Computed values

| Formula | Space group | Theory | Result |
|---|---|---|---|
| elpasolite Rb2NaAlF6 | Fm-3m | r2SCAN | unit cell volume (Z = 4) 566.0 Å³ |
| RuAgCu2 | Pmm2 | PBEsol | unit cell volume 53.45 Å³; number of atoms in the cell 4; volume per atom 13.36 Å³ |
| Ba2CdTaO6 | No. 225 | r2SCAN | unit cell volume 589.6 Å³; number of atoms in the cell 40 |
| InGaAs2 | P4/nmm | r²SCAN+SOC | unit cell volume (8 atoms) 176.4 Å³; volume per atom 22.05 Å³ |
| Ca3BC2 | No. 123 | r2SCAN | unit cell volume 110.0 Å³; number of formula units Z 1 |
| V2Ru | No. 63 | r2SCAN | unit cell volume (Z = 4) 158.4 Å³; volume per atom 13.20 Å³ |
| WCo3PtPd3 | No. 115 | PBEsol | unit cell volume (8 atoms) 104.9 Å³ |
| Y2MoNbSi2 | P-4m2 | PBEsol | unit cell volume 116.9 Å³; number of atoms in the cell 6 |
| NpSe | No. 225 | HSE06 | unit cell volume (8 atoms) 196.8 Å³ |
| UNbO4(OH)2 | Pc | r²SCAN+rVV10 | unit cell volume 240.8 Å³; number of atoms in the cell 20 |
| TiPt2Pd | P4mm | PBE | unit cell volume (4 atoms) 62.19 Å³; volume per atom 15.55 Å³ |
| Ca2Mn2Si2C | No. 12 | r2SCAN | unit cell volume (14 atoms) 240.1 Å³ |